DFT results

Compound & Space group & Case & Theory & Work function [eV] \\
\hline
HfPd & Pm-3m & (100) surface, ending in Pd over Hf & r2SCAN & 4.49 \\
In3Sr5 & I4/mcm & (112) face, top layer Sr, then 2 Sr & r2SCAN & 2.71 \\
Ag5Eu & P6/mmm & (0001) face, top layer 3 Ag, then EuAg2 & r2SCAN & 4.17 \\
Bi2InCdBa & R-3m & (10-17) face & r2SCAN & 3.73 \\
BiYLa & I4/mmm & (100) face, 8.9 Å film & r2SCAN+SOC & 3.07 \\
Pd6MnMg & I4mm & (101) face, top layer Pd, then Pd, Pd and Mg & r2SCAN & 4.69 \\
Zr2Te & C2/m & (001) surface, ending in Zr over Te & r2SCAN+rVV10 & 3.52 \\
ε-Ti2N & P42/mnm & (110) surface & r2SCAN & 3.59 \\
Ca3Ni7B2 & R-3m & (01-12) surface, ending in Ca over B & r2SCAN & 3.04 \\
Zr5Ge4 & P4_12_12 & (101) face & r2SCAN & 4.42 \\
Ir5RhW2 & Amm2 & (001) face, top layer 2 Ir, then WIr & r2SCAN & 5.21 \\
Sn2Pd5Mn3 & R-3m & (0001) face & r2SCAN & 3.85 \\